## CaSc3(BO3)4 (R32)
r²SCAN results
remark: metallic, and in good metals electrons carry most of the heat
bulk over shear modulus: 2.81
longitudinal sound speed: 8.21 km/s
transverse sound speed: 4.03 km/s
mean sound speed: 4.53 km/s
Debye temperature: 606 K
minimum lattice thermal conductivity: 1.8 W/(m K)

## ordered W₀.₅Mo₀.₅S₂ (P3̄m1)
r2SCAN+rVV10 results
percent change of axes for 1 percent of volume (a): 0.10
percent change of axes for 1 percent of volume (c): 0.80

## lithium hexaboride (Pm3̄m)
r²SCAN results
width of the clear window above the lowest plasmon: 1.49 eV
width of the hyperbolic range of photon energy: 0.00 eV
chroma C*: 90
lightness L*: 70
redness a*: 38
yellowness b*: 81

## CmCuZnP₂ (P3m1)
r²SCAN results
states at the Fermi level per eV per atom of its element (Cm 6d): 0.075
states at the Fermi level per eV per atom of its element (Cm 5f): 0.004
states at the Fermi level per eV per atom of its element (Cu 3d): 0.022
states at the Fermi level per eV per atom of its element (Zn 3d): 0.001
states at the Fermi level per eV per atom of its element (P 3p): 0.031

## barium gallium oxide BaGa₄O₇ (Pmn2₁), vacancy on the oxygen sublattice, site 4b at 0.13 0.72 0.86
DD-RSH-CAM results
remark: further charges may be stable
transition level above valence band (+2/0): 4.28 eV
transition level below conduction band (+2/0): 2.20 eV

## barium niobium oxide Ba₄Nb₃O₁₀ (I4/mmm)
r²SCAN results
bulk modulus: 149 GPa

## cadmium germanium nitride (I4̄2d), n-type carriers
HSE06 + SOC results
highest power factor over relaxation time (300 K): 1.7 ×10¹⁰ W/(m K² s)
highest power factor over relaxation time (600 K): 4.6 ×10¹⁰ W/(m K² s)
highest power factor over relaxation time (900 K): 8.4 ×10¹⁰ W/(m K² s)

## strontium scandate (Ama2), +1% biaxial strain in the (010) plane
r2SCAN+SOC results
volume: 17.2 Å³ per atom

## Sc-Zr-Au compound ScZrAu₆ (P4/mmm), on the lattice of ScZrRh6
r²SCAN results
resistivity at 300 K: 45.6 μΩ cm

## Pt-Ag-Zn compound PtAg₂Zn₃ (Cmmm)
r²SCAN results
reflectance (450 nm): 35 %
reflectance (550 nm): 81 %
reflectance (633 nm): 88 %
reflectance (650 nm): 89 %

## Ag-Cu compound Ag₃Cu (P6̄m2)
r²SCAN results
density of states within about 0.2 eV of the Fermi level: 0.278 states/eV per atom
mean Fermi velocity: 13.01 10⁵ m/s

## barium strontium manganese telluride BaSrMnTe₃ (Pnma)
r2SCAN+rVV10 shifted to the HSE06 gap results
calculated onset above band gap: 0.45 eV
onset of direct absorption at 10 per μm: 2.96 eV
direct absorption at 589 nm: 0.00 per μm
efficiency of an ideal solar cell 0.5 μm thick by direct absorption: 10.9 %